Computed values

When Sn2Ge2SSe3 (Cm, no. 8) is calculated with SevenNet-l3i5 (machine-learned potential), the conventional cell volume is 407.7 Å³, the number of formula units Z is 2 and the volume per atom is 25.48 Å³.
We ran DFT-PBE on cubic calcium tin oxide and found that its conventional cell volume (Z = 1) is 67.04 Å³ and its volume per atom is 13.41 Å³.
When η-Ti3N2 (R-3m) is calculated with DFT-r2SCAN, the conventional cell volume (hexagonal axes, 15 atoms) is 167.2 Å³.
When rock-salt potassium fluoride is calculated with DFT-PBE, the conventional cell volume is 159.5 Å³ and the number of atoms in the cell is 8.
When InGaZnO4 (R3m) is calculated with DFT-PBEsol, the conventional cell volume (hexagonal axes) is 246.0 Å³ and the number of formula units Z is 3.
When Pd4CuGaAs (P4/mmm, no. 123) is calculated with HISS+SOC, the conventional cell volume is 104.7 Å³ and the number of formula units Z is 1.
When InBNP (R3m) is calculated with PET-OMAD-S (machine-learned potential), the conventional cell volume (hexagonal axes, 12 atoms) is 164.8 Å³ and the volume per atom is 13.74 Å³.
When RaCd2As2 (P-3m1, no. 164) is calculated with PET-MAD-S 1.6 (machine-learned potential), the conventional cell volume is 145.7 Å³ and the number of atoms in the cell is 5.
When BaLaY3Si3O13 (P6_3, no. 173) is calculated with DFT-r2SCAN, the conventional cell volume (Z = 2) is 554.0 Å³.
When Co4GeSi3 (R3, no. 146) is calculated with GFN1-xTB (tight binding), the conventional cell volume (hexagonal axes) is 278.3 Å³ and the number of formula units Z is 3.
When ammonium chloride (P-43m, no. 215) is calculated with revTPSS, the conventional cell volume is 57.72 Å³ and the number of formula units Z is 1.
We ran DFT-HSE06 on InRuIrSn (Imm2, no. 44) and found that its conventional cell volume (8 atoms) is 131.7 Å³.
When Sr2ZnGa (R3m, no. 160) is calculated with DFT-PBEsol, the conventional cell volume (hexagonal axes, Z = 3) is 403.1 Å³.
We ran DFT-r2SCAN on Ca8PtSn2 (C2/m, no. 12) and found that its conventional cell volume is 680.9 Å³ and its number of atoms in the cell is 22.
We ran MACE-MPA-0 (machine-learned potential) on Re2SbS2 (P2_1/m, no. 11) and found that its conventional cell volume is 185.1 Å³, its number of atoms in the cell is 10 and its volume per atom is 18.51 Å³.
When kagome Fe3Sn2 (R-3m, no. 166) is calculated with DFT-r2SCAN, the conventional cell volume (hexagonal axes, Z = 6) is 492.6 Å³ and the volume per atom is 16.42 Å³.
When neodymium dititanate (P2_1, no. 4) is calculated with revPBE, the conventional cell volume (Z = 4) is 573.3 Å³.
We ran DFT-r2SCAN on SrAg2Se2 (C2/c, no. 15) and found that its conventional cell volume (Z = 4) is 515.1 Å³.
We ran DFT-r2SCAN on Ta6O5N2 (I4/mmm, no. 139) and found that its conventional cell volume (26 atoms) is 309.9 Å³.
When Cs3TaS2Se2 (Fmm2, no. 42) is calculated with PET-OMAD-S (machine-learned potential), the conventional cell volume (32 atoms) is 1198 Å³ and the volume per atom is 37.43 Å³.
When sudburyite (palladium monoantimonide) is calculated with DFT-PBE, the conventional cell volume is 86.78 Å³ and the number of atoms in the cell is 4.
We ran MACE-MPA-0 (machine-learned potential) on KFe2S6 (Fd-3m, no. 227) (remark: not the ground state) and found that its conventional cell volume (Z = 8) is 1450 Å³ and its volume per atom is 20.14 Å³.
We ran DFT-r2SCAN on Ta5V (P4/mmm, no. 123) and found that its conventional cell volume is 103.8 Å³ and its number of formula units Z is 1.
We ran DFT-r2SCAN on NaLiSi2O5 (Pc, no. 7) and found that its conventional cell volume (18 atoms) is 216.0 Å³ and its volume per atom is 12.00 Å³.